1. Cs$_{2}$BaCl$_{4}$ in Pbam: r2SCAN+rVV10 E_above_hull 52 meV atom⁻¹, cohesive energy per atom 3.87 eV per atom, density 3.31 g/cc [measured: Cs2BaCl4 (I-43d): density 3.75 g/cm³ (Eu-doped)]
2. Cs2PdH4 in P42/mnm: r2SCAN+rVV10 E_above_hull 0.0 meV atom⁻¹, cohesive energy per atom 2.54 eV per atom, density 3.79 g/cc
3. Sr$_{2}$FeAl$_{3}$O$_{8}$ in P2$_{1}$: r2SCAN+U E_above_hull 22 meV atom⁻¹, density 3.71 g/cc
4. ErZn$_{3}$P$_{3}$ in P6$_{3}$/mmc: r2SCAN (remark: 4f levels left out) E_above_hull 0.0 meV atom⁻¹, density 5.67 g/cc
5. Na$_{3}$Ho$_{2}$SbSe$_{6}$ in C2/m: r2SCAN+rVV10 (remark: 4f levels left out) E_above_hull 8 meV atom⁻¹, density 5.51 g/cc, E$_{form}$ (SOC) -1.565 eV per atom
6. C$_{10}$H$_{4}$N$_{2}$S$_{4}$ in P2$_{1}$/c: r2SCAN+rVV10 E_above_hull 367 meV atom⁻¹, cohesive energy per atom 5.16 eV per atom, density 1.73 g/cc
7. SrSnSe$_{2}$ in Cm: r2SCAN+rVV10 E_above_hull 18 meV atom⁻¹, cohesive energy per atom 4.12 eV per atom, density 5.14 g/cc, E$_{form}$ (SOC) -1.409 eV per atom
8. K$_{2}$AcPuSe$_{4}$ in P2/m: r2SCAN+rVV10 E_above_hull 12 meV atom⁻¹, cohesive energy per atom 4.48 eV per atom, density 5.61 g/cc, E$_{form}$ (SOC) -1.942 eV per atom
9. Hg$_{2}$Se$_{2}$Br in P$\bar{1}$: r2SCAN+rVV10 E_above_hull 47 meV atom⁻¹, cohesive energy per atom 1.99 eV per atom, density 7.60 g/cc, E$_{form}$ (SOC) -0.315 eV per atom
10. NaZnIn(SO$_{4}$)$_{3}$ in R3c: r2SCAN E_above_hull 8 meV atom⁻¹, cohesive energy per atom 4.32 eV per atom, density 3.37 g/cc
11. AmBr$_{2}$F in Cm: r2SCAN+rVV10 E_above_hull 0.0 meV atom⁻¹, cohesive energy per atom 4.22 eV per atom, density 6.93 g/cc, E$_{form}$ (SOC) -2.633 eV per atom
12. CsSnPS$_{4}$ in Pnma: r2SCAN+rVV10 E_above_hull 16 meV atom⁻¹, cohesive energy per atom 3.64 eV per atom, density 3.61 g/cc, E$_{form}$ (SOC) -0.770 eV per atom [measured: CsSnPS4 (phase not stated): density 3.5617 g/cm³ (single crystal, 100 K, X-ray)]
13. beryllium orthophosphate in C2/c: r2SCAN E_above_hull 0.0 meV atom⁻¹, cohesive energy per atom 5.85 eV per atom, density 2.87 g/cc
14. Sc2I3Br in C2/m: r2SCAN+rVV10 E_above_hull 6 meV atom⁻¹, cohesive energy per atom 3.80 eV per atom, density 4.72 g/cc, E$_{form}$ (SOC) -1.409 eV per atom
15. Pb2OI2 in C2/m: r2SCAN+rVV10 E_above_hull 40 meV atom⁻¹, cohesive energy per atom 3.35 eV per atom, density 6.74 g/cc, E$_{form}$ (SOC) -0.851 eV per atom
16. MgCdSe2 in I-42d: r2SCAN+rVV10 E_above_hull 13 meV atom⁻¹, cohesive energy per atom 3.22 eV per atom, density 4.50 g/cc
17. CaAgBi in P63mc: r2SCAN+rVV10 E_above_hull 0.0 meV atom⁻¹, cohesive energy per atom 3.29 eV per atom, density 7.57 g/cc, E$_{form}$ (SOC) -0.626 eV per atom
18. Rb$_{2}$NbOCl$_{5}$ in I4mm: r2SCAN+rVV10 E_above_hull 0.0 meV atom⁻¹, cohesive energy per atom 4.14 eV per atom, density 3.19 g/cc
19. silver bismuth diselenide in P$\bar{3}$m1: r2SCAN+rVV10 E_above_hull 27 meV atom⁻¹, cohesive energy per atom 3.08 eV per atom, density 7.96 g/cc, E$_{form}$ (SOC) -0.239 eV per atom [measured: AgBiSe2 (room-temperature phase, hexagonal, P-3m1): density 7.94 g/cm³ (298 K, X-ray)]
20. MgSc$_{2}$O$_{4}$ in Fd$\bar{3}$m: r2SCAN E_above_hull 45 meV atom⁻¹, cohesive energy per atom 6.58 eV per atom, density 3.54 g/cc
21. Cs$_{2}$TlAlF$_{6}$ in Fm$\bar{3}$m: r2SCAN E_above_hull 0.0 meV atom⁻¹, cohesive energy per atom 4.44 eV per atom, density 5.49 g/cc, E$_{form}$ (SOC) -3.189 eV per atom
22. NaRa4Bi3O12 in Im-3m: r2SCAN E_above_hull 0.0 meV atom⁻¹, cohesive energy per atom 4.34 eV per atom, density 8.91 g/cc, E$_{form}$ (SOC) -1.874 eV per atom
23. Cs$_{2}$ZnSiS$_{4}$ in Fddd: r2SCAN+rVV10 E_above_hull 10 meV atom⁻¹, cohesive energy per atom 3.80 eV per atom, density 3.44 g/cc
24. Fe$_{2}$BP$_{3}$O$_{12}$ in P6$_{3}$/m: r2SCAN+U E_above_hull 0.0 meV atom⁻¹, density 3.25 g/cc [measured: density 3.263 g/cm³ (hexagonal, single crystal, calculated from X-ray cell)]
25. CaCuCrS$_{3}$ in P2$_{1}$/m: r2SCAN E_above_hull 61 meV atom⁻¹, cohesive energy per atom 4.33 eV per atom, density 3.89 g/cc
26. SrLaCuRuO6 in Pc: r2SCAN+U E_above_hull 0.0 meV atom⁻¹, density 6.56 g/cc
27. LaAl3O6 in C2/c: r2SCAN E_above_hull 103 meV atom⁻¹, cohesive energy per atom 6.53 eV per atom, density 4.02 g/cc
28. Cs2LiLuAs2 in Ibam: r2SCAN+rVV10 E_above_hull 0.0 meV atom⁻¹, cohesive energy per atom 3.30 eV per atom, density 5.15 g/cc
29. KHo(SO$_{4}$)$_{2}$·H$_{2}$O in P2$_{1}$/c: r2SCAN (remark: 4f levels left out) E_above_hull 0.0 meV atom⁻¹, density 3.73 g/cc
30. C15H18N2O4 in P-1: r2SCAN+rVV10 E_above_hull 263 meV atom⁻¹, cohesive energy per atom 4.76 eV per atom, density 1.40 g/cc
31. MoSi$_{2}$O$_{6}$ in C2/c: r2SCAN+U E_above_hull 85 meV atom⁻¹, density 3.73 g/cc
32. Sr$_{2}$La$_{3}$NpN$_{6}$ in C2/m: r2SCAN E_above_hull 19 meV atom⁻¹, cohesive energy per atom 5.43 eV per atom, density 7.06 g/cc, E$_{form}$ (SOC) -1.397 eV per atom